DFT results

Cs₂CrMnF₁₀ (Pmc2₁) by r2SCAN meta-GGA => total spin moment 0.00 μB/formula unit
RbLuW2O8 (C2/c) by HSE06 hybrid DFT => magnetic moment 0.00 μB/formula unit
Ti3VCr2N2 (P-3m1) by N12 (remark: another spin order may be lower) => magnetic moment per formula unit 3.61 μB
NiSe₃I₂ (P1̄) by r2SCAN+rVV10 => total spin moment per formula unit 0.00 μB
YIr2P (Pnma) by r2SCAN meta-GGA => total magnetic moment 0.00 μB/formula unit
cesium hexabromoniobate(V) (F4̄3m) by r2SCAN meta-GGA => magnetic moment per formula unit 0.00 μB
Mn₆Co₆Ga₃Ge (R3̄m) by r2SCAN meta-GGA (remark: the magnetic order is undecided) => total magnetic moment 11.93 μB/formula unit
Tb6FeBi2 (P-62m) by DFT (PBEsol) (remark: doubtful; other calculations of this phase find no net moment) => magnetic moment 35.83 μB per formula unit
LaSc₂NbS₆ (P2₁/c) by r2SCAN+rVV10 => net magnetisation 0.00 μB per formula unit
cobalt aluminide (P2₁3) by r2SCAN meta-GGA (remark: doubtful; other calculations of this phase find no net moment) => magnetic moment per formula unit 0.62 μB
RuPd2Co3Si3 (Amm2) by r2SCAN meta-GGA (remark: another spin order may be lower) => magnetic moment 3.82 μB per formula unit
HfTiMnCo (P4mm) by r2SCAN meta-GGA => magnetic moment 0.00 μB/formula unit
Pb₂CoN₂ (I4/mmm) by RPBE (remark: not the ground state) => total magnetic moment 2.26 μB per formula unit
Na₂Ti₂As₂O (I4/mmm) by B3LYP (remark: in its own antiferromagnetic order) => net moment 0.00 μB/formula unit
MnZrSe₄ (C2/m) by r2SCAN+rVV10 => magnetic moment 3.03 μB per formula unit
FeRh₂Pt (I4̄m2) by r2SCAN meta-GGA => net magnetisation per formula unit 4.27 μB
Ca₂FeN₂ (C2/m) by DFT (PBEsol) (remark: not the ground state) => net magnetisation per formula unit 1.97 μB
Ce₃Ga₃Ge₂O₁₀S₃ (P6̄2c) by DFT (PBEsol) => magnetic moment 3.00 μB per formula unit
FeTiAs (P6̄2m) by PBEsol+SOC (remark: other calculations of this phase find no net moment) => total magnetic moment per formula unit 1.58 μB
VPt₂S₅Se (P3m1) by HISS (remark: another spin order may be lower) => magnetic moment 1.18 μB per formula unit
TiVO₄ (P2₁) by r2SCAN+rVV10 => total magnetic moment 1.00 μB per formula unit
Sr2ZnOsO6 (P21/c) by r2SCAN meta-GGA => net moment 2.0 μB/formula unit
Sr₂PtBi (Fm3̄m) by r2SCAN+rVV10 => total magnetic moment 0.00 μB per formula unit
RuRhNi₂Cu₈ (I4/mmm) by HSE06 hybrid DFT (remark: doubtful; another spin order may be lower) => magnetic moment 3.94 μB per formula unit
Mg₄Rh₄Ir₃P₆ (Pm3̄n) by DFT (PBEsol) => total spin moment 0.00 μB/formula unit
α-trititanium pentoxide by r2SCAN meta-GGA => magnetic moment 2.0 μB per formula unit
iron selenide (P6₃/mmc) by DFT (PBEsol) (remark: other calculations of this phase find no net moment) => magnetic moment 1.66 μB per formula unit
Ru₃Co (Pmm2) by vdW-DF2 (remark: another spin order may be lower) => net magnetisation per formula unit 0.85 μB
Y₄SiS₃ (I4/mmm) by r2SCAN meta-GGA => total magnetic moment 0.00 μB/formula unit
LaAuSn (P6₃mc) by r2SCAN meta-GGA => magnetic moment per formula unit 0.00 μB
nickel orthotellurate (P1̄) by r2SCAN+U => magnetic moment 0.00 μB/formula unit
rock-salt lanthanum bismuthide by r2SCAN+rVV10 => magnetic moment 0.00 μB per formula unit